Computed values

- crystalline NbN on amorphous HfO2, with 4.5 interfacial O atoms per nm²: r2SCAN meta-GGA (remark: a learned potential made the glass) work function of the parted electrode 6.138 eV
- crystalline MoN on amorphous HfO2, with 7 interfacial O atoms per nm²: r2SCAN meta-GGA (remark: a learned potential made the glass) work function of the parted electrode 6.252 eV
- Sc on amorphous HfO2: r2SCAN meta-GGA (remark: a learned potential made the glass) work function of the parted electrode 3.22 eV, unrelaxed work of separation 4.46 J/m²
- crystalline Cr3Be on amorphous Al2O3: r2SCAN meta-GGA (remark: a learned potential made the glass) work function of the parted electrode 4.669 eV, unrelaxed work of separation 2.701 J/m²